Calculated properties

formula  space group  method  remark  total spin moment per formula unit [μB]
Zr2SnH4  No. 140  DFT-r2SCAN  -  0.00
Cs2KCr3H12  No. 53  DFT-r2SCAN  the magnetic order is undecided  3.00
Mn31SbO32  No. 8  r2SCAN+U  the magnetic order is undecided  5.13
MgGe(BO3)2  No. 148  DFT-r2SCAN  -  0.00